Within DD-RSH-CAM, V_O in rhombohedral Mg3WO6 (R-3, no. 148) (site 18f at 0.02 0.2 0.4) (remark: further charges may be stable) is found to have a (+2/+1) double donor level above the valence band of 4.74 eV, a (+2/+1) double donor level below the conduction band of 1.59 eV, a (+1/0) donor level above the valence band of 5.31 eV and a (+1/0) donor level below the conduction band of 1.02 eV.

F_O in rhombohedral La3YO6 (R-3, no. 148) (site 18f at 0.03 0.21 0.41) was studied in HSE06, where its (+1/0) donor level above the valence band equals 5.06 eV, its (+1/0) donor level below the conduction band equals 0.32 eV, its (0/-1) acceptor level above the valence band equals 5.22 eV and its (0/-1) acceptor level below the conduction band equals 0.16 eV.

Within r²SCAN+rVV10 with HSE06 band edges, S_i in triclinic RbSbS2 (P-1, no. 2) (remark: further charges may be stable) is found to have a (+2/0) transition level above the valence band of 0.59 eV, a (+2/0) transition level below the conduction band of 2.10 eV, a (0/-2) transition level above the valence band of 1.72 eV and a (0/-2) transition level below the conduction band of 0.98 eV.

Ta_Sn in thoreaulite (SnTa2O6) was studied in DD-RSH-CAM (remark: further charges may be stable), where its (+3/+2) triple donor level above the valence band equals 1.35 eV, its (+3/+2) triple donor level below the conduction band equals 2.14 eV, its (+2/+1) double donor level above the valence band equals 2.37 eV and its (+2/+1) double donor level below the conduction band equals 1.12 eV.

Be_B in rhombohedral CaSi(BO3)2 (R-3, no. 148) was studied in r²SCAN with HSE06 band edges (remark: further charges may be stable), where its (0/-1) acceptor level above the valence band equals 2.23 eV and its (0/-1) acceptor level below the conduction band equals 5.63 eV.

Sm_i in rhombohedral samarium oxide fluoride was studied in r²SCAN with HSE06 band edges (remark: 4f levels left out), where its (0/-1) acceptor level above the valence band equals 5.35 eV and its (0/-1) acceptor level below the conduction band equals 0.89 eV.

Within r²SCAN with HSE06 band edges, Si_i in rutile tin(IV) oxide (remark: further charges may be stable) is found to have a (+4/+3) transition level above the valence band of 2.60 eV, a (+4/+3) transition level below the conduction band of 0.24 eV, a (+3/+1) transition level above the valence band of 2.78 eV, a (+3/+1) transition level below the conduction band of 0.06 eV and a (+1/0) donor level below the conduction band of 0.02 eV.

Within DD-RSH-CAM, S_Cd in hexagonal cadmium monosulfide (P6_3mc, no. 186) (site 2b at 1/3 2/3 0.25) is found to have a (+2/+1) double donor level above the valence band of 0.45 eV, a (+2/+1) double donor level below the conduction band of 2.32 eV, a (+1/0) donor level above the valence band of 1.28 eV, a (+1/0) donor level below the conduction band of 1.50 eV, a (0/-1) acceptor level above the valence band of 2.22 eV and a (0/-1) acceptor level below the conduction band of 0.56 eV.

Li_Be in tetragonal Zn3BeTe4 (I-42m, no. 121) was studied in r²SCAN+rVV10 with HSE06 band edges, where its (0/-1) acceptor level above the valence band equals 0.07 eV and its (0/-1) acceptor level below the conduction band equals 2.72 eV.

V_Ag in tetragonal Ag2ZnSiTe4 (I-4, no. 82) (site 2a at 0 0 0) was studied in r²SCAN+rVV10 with HSE06 band edges, where its (0/-1) acceptor level above the valence band equals 0.04 eV and its (0/-1) acceptor level below the conduction band equals 1.51 eV.

V_As in monoclinic Ti2RhIrAs2 (Pm, no. 6) (site 1b at 0.12 0.5 0.88) was studied in DD-RSH-CAM (remark: further charges may be stable), where its (+1/0) donor level above the valence band equals 0.53 eV, its (+1/0) donor level below the conduction band equals 1.04 eV, its (0/-1) acceptor level above the valence band equals 0.72 eV, its (0/-1) acceptor level below the conduction band equals 0.84 eV, its (-1/-2) double acceptor level above the valence band equals 0.77 eV and its (-1/-2) double acceptor level below the conduction band equals 0.79 eV.

C on Ge's site next to interstitial H in diamond-cubic Ge (Fd-3m) was studied in HSE06 (remark: at or just beyond a band edge in HSE06), where its (+1/0) donor level above the valence band equals 0.01 eV and its (+1/0) donor level below the conduction band equals 0.74 eV.

Within HSE06, a nearest-neighbor V_O–F_O pair in hafnon (hafnium(IV) silicate) is found to have a (+3/+1) transition level above the valence band of 3.23 eV, a (+3/+1) transition level below the conduction band of 4.01 eV, a (+1/-1) transition level above the valence band of 5.62 eV, a (+1/-1) transition level below the conduction band of 1.62 eV, a (-1/-2) double acceptor level above the valence band of 6.22 eV and a (-1/-2) double acceptor level below the conduction band of 1.02 eV.

Within r²SCAN with HSE06 band edges, N_In in orthorhombic ordered In0.5Al0.5N (Pmc2_1, no. 26) is found to have a (+2/+1) double donor level above the valence band of 0.67 eV, a (+2/+1) double donor level below the conduction band of 1.83 eV, a (0/-1) acceptor level above the valence band of 2.02 eV and a (0/-1) acceptor level below the conduction band of 0.49 eV.

Sb vacancy in LaSbS2Br2 (P21/c) (site 4e at 0.23 0.66 0.95) was studied in DD-RSH-CAM, where its (+1/-1) transition level above the valence band equals 1.28 eV, its (+1/-1) transition level below the conduction band equals 2.21 eV, its (-1/-3) transition level above the valence band equals 2.72 eV and its (-1/-3) transition level below the conduction band equals 0.77 eV.

C_i in 6H-carborundum was studied in r²SCAN with HSE06 band edges, where its (+2/+1) double donor level above the valence band equals 1.16 eV and its (+2/+1) double donor level below the conduction band equals 1.76 eV.

Within PBE0, a nearest-neighbor F_O–B_Be pair in bromellite (beryllium monoxide) (remark: B_Be–F_O can rearrange into a lower defect) is found to have a (+2/+1) double donor level above the valence band of 6.31 eV, a (+1/0) donor level above the valence band of 6.55 eV, a (0/-1) acceptor level above the valence band of 8.06 eV and a (-1/-2) double acceptor level above the valence band of 8.10 eV.

Within r²SCAN with HSE06 band edges, Mn_Li in ilmenite lithium metaniobate (remark: further charges may be stable) is found to have a (+3/+2) triple donor level above the valence band of 2.27 eV, a (+3/+2) triple donor level below the conduction band of 3.23 eV, a (+2/+1) double donor level above the valence band of 2.66 eV, a (+2/+1) double donor level below the conduction band of 2.84 eV, a (+1/-2) transition level above the valence band of 4.62 eV and a (+1/-2) transition level below the conduction band of 0.87 eV.

Within HSE06, Dy_i in rhombohedral KDyS2 (R-3m, no. 166) (remark: 4f levels left out) is found to have a (+2/+1) double donor level above the valence band of 2.67 eV and a (+2/+1) double donor level below the conduction band of 0.54 eV.

O vacancy in Pb3GeO5 (P21) (site 2a at 0.12 0.69 0.89) was studied in HSE06 (remark: further charges may be stable), where its (+2/+1) double donor level above the valence band equals 1.69 eV, its (+2/+1) double donor level below the conduction band equals 1.61 eV, its (+1/0) donor level above the valence band equals 1.73 eV, its (+1/0) donor level below the conduction band equals 1.57 eV, its (0/-2) transition level above the valence band equals 3.21 eV and its (0/-2) transition level below the conduction band equals 0.10 eV.

W_Zr in monoclinic zirconium(IV) oxide (P2_1/c, no. 14) was studied in r2SCAN, where its (+2/+1) double donor level above the valence band equals 2.38 eV, its (+1/0) donor level above the valence band equals 2.88 eV and its (0/-1) acceptor level above the valence band equals 4.15 eV.

Within r²SCAN with HSE06 band edges, O_i in triclinic SrZr(PO4)2 (P-1, no. 2) is found to have a (+2/+1) double donor level above the valence band of 0.30 eV, a (+2/+1) double donor level below the conduction band of 5.80 eV, a (+1/0) donor level above the valence band of 1.64 eV, a (+1/0) donor level below the conduction band of 4.45 eV, a (0/-2) transition level above the valence band of 3.26 eV and a (0/-2) transition level below the conduction band of 2.84 eV.

Within HSE06, Nb_Cu in orthorhombic KCu2NbSe4 (Ama2, no. 40) (site 4b at 0.25 0.39 0.25) is found to have a (+1/0) donor level above the valence band of 0.88 eV, a (+1/0) donor level below the conduction band of 1.34 eV, a (0/-1) acceptor level above the valence band of 1.92 eV and a (0/-1) acceptor level below the conduction band of 0.29 eV.

N_O in monoclinic tellurium pentoxide (P2_1, no. 4) (site 2a at 0.03 0.65 0.1) was studied in HSE06, where its (+3/+2) triple donor level above the valence band equals 0.66 eV, its (+3/+2) triple donor level below the conduction band equals 2.50 eV, its (0/-1) acceptor level above the valence band equals 1.60 eV and its (0/-1) acceptor level below the conduction band equals 1.56 eV.

V_Cd in tetragonal ordered Cd0.5Zn0.5Se (P-4m2, no. 115) was studied in r²SCAN+rVV10 with HSE06 band edges (remark: further charges may be stable), where its (-1/-2) double acceptor level above the valence band equals 0.88 eV and its (-1/-2) double acceptor level below the conduction band equals 0.97 eV.

Cl_Se in triclinic GaSe2 (P1, no. 1) (site 1a at 0.5 0.89 0.24) was studied in HSE06, where its (+1/-1) transition level above the valence band equals 0.90 eV and its (+1/-1) transition level below the conduction band equals 0.70 eV.

Interstitial H in wolframite-type MgMoO4 (P2/c) was studied in DD-RSH-CAM (remark: further charges may be stable), where its (+1/0) donor level above the valence band equals 3.86 eV and its (+1/0) donor level below the conduction band equals 1.19 eV.

Within HSE06, interstitial Co in B-Ta2O5 (C2/c) (remark: further charges may be stable) is found to have a (+4/+3) transition level above the valence band of 0.44 eV, a (+4/+3) transition level below the conduction band of 4.27 eV, a (+3/+2) triple donor level above the valence band of 1.55 eV, a (+3/+2) triple donor level below the conduction band of 3.16 eV, a (+2/+1) double donor level above the valence band of 3.71 eV and a (+2/+1) double donor level below the conduction band of 0.99 eV.

Ce_Li in triclinic Cs3LiTi7O16 (P1, no. 1) was studied in DD-RSH-CAM, where its (+3/+2) triple donor level above the valence band equals 3.68 eV and its (+3/+2) triple donor level below the conduction band equals 2.59 eV.

Within r²SCAN+rVV10 with HSE06 band edges, F_Te in tetradymite-type Bi2Te2Se (remark: further charges may be stable) is found to have a (+1/0) donor level above the valence band of 0.70 eV and a (+1/0) donor level below the conduction band of 0.00 eV.

Within DD-RSH-CAM, Te on Zn's site in Zn3TeSe2 (Cc) (site 4a at 0.03 0.41 0.02) is found to have a (+2/+1) double donor level above the valence band of 0.53 eV, a (+2/+1) double donor level below the conduction band of 2.28 eV, a (+1/0) donor level above the valence band of 1.20 eV, a (+1/0) donor level below the conduction band of 1.61 eV, a (0/-1) acceptor level above the valence band of 1.87 eV and a (0/-1) acceptor level below the conduction band of 0.94 eV.

N_O in monoclinic divanadium pentoxide (C2/m, no. 12) (site 4i at 0.32 0 1.0) was studied in r²SCAN+rVV10 with HSE06 band edges, where its (+3/+2) triple donor level above the valence band equals 1.71 eV and its (+3/+2) triple donor level below the conduction band equals 1.43 eV.